{"compound": "Co4GaAlSn2", "space_group": "Pmmm, orthorhombic", "method": "PBEsol+DMFT", "electronic specific heat coefficient [mJ/(mol K²)]": 51.280}
{"compound": "Ta3MoGa2C2", "space_group": "P3m1, trigonal", "method": "PBEsol+DMFT", "electronic specific heat coefficient [mJ/(mol K²)]": 8.432}